NbTa₂PC₂ [Pm]
functional: DFT-PBEsol
volume of the conventional unit cell: 81.74 Å³
number of atoms in the cell: 6

CsCl-type IrYb
functional: PET-OMat-S (machine-learned potential)
cell volume V: 38.30 Å³
number of formula units Z: 1

AlGa₂ScO₆ [Pna2₁]
functional: DFT-r2SCAN
unit cell volume (40 atoms): 418.0 Å³

Li₄O₃ [R-3m]
functional: DFT-r2SCAN
unit cell volume (hexagonal axes, Z = 3): 206.8 Å³

ThSbS [P4/nmm]
functional: DFT-PBEsol
unit cell volume (6 atoms): 144.7 Å³

Rh₅Ge₃ [P-3m1]
functional: DFT-r2SCAN
unit cell volume: 720.0 Å³
number of formula units Z: 6

TiHfPb₂O₆ [P4/mmm]
functional: DFT-PBEsol
volume of the conventional unit cell: 130.5 Å³
number of formula units Z: 1

Fe2CoPd [P-6m2]
functional: EAM (force field)
cell volume (Z = 1): 49.40 Å³

Ni2AgCu2 [I4mm]
functional: PET-OMat-S (machine-learned potential)
cell volume (10 atoms): 125.5 Å³

WHfN₂ [P-6m2]
functional: rev-vdW-DF2
volume of the conventional unit cell (Z = 1): 49.96 Å³

Cd₂Zr₆O [Fm-3m]
functional: DFT-r2SCAN
volume of the conventional unit cell: 721.1 Å³
number of formula units Z: 4
volume per atom: 20.03 Å³

Ga₂Ag₅Ca₂ [P4/mmm]
functional: DFT-r2SCAN
conventional cell volume (9 atoms): 184.5 Å³
volume per atom: 20.50 Å³

HgTe (mercury telluride) [P3₂21]
functional: r2SCAN+D4
volume of the unit cell (Z = 3): 188.9 Å³
volume per atom: 31.48 Å³

Ga₇Mg₂ [P-31m]
functional: DFT-r2SCAN
unit cell volume (9 atoms): 168.8 Å³
volume per atom: 18.75 Å³

AlGa₃As₂Sb₂ [Pmm2]
functional: DFT (LDA)
unit cell volume: 200.0 Å³
number of formula units Z: 1
volume per atom: 25.00 Å³

GaCo₂O₄ [I4₁/amd]
functional: PBE+U
unit cell volume (28 atoms): 294.3 Å³